{"formula": "cubic Ag₂O", "xc": "PBE", "unit-cell volume [Å³]": 112.6, "number of formula units Z": 2}
{"formula": "chalcopyrite CuAlS₂", "xc": "PET-MAD-S 1.6+D3(BJ) (machine-learned potential)", "conventional cell volume (16 atoms) [Å³]": 289.0}
{"formula": "TaNbSb₂", "sg": "No. 7", "xc": "PET-OMat-S+D3(BJ) (machine-learned potential)", "cell volume (8 atoms) [Å³]": 166.3}
{"formula": "Mo₂N", "sg": "No. 194", "xc": "r²SCAN", "unit cell volume [Å³]": 72.09, "number of atoms in the cell": 6}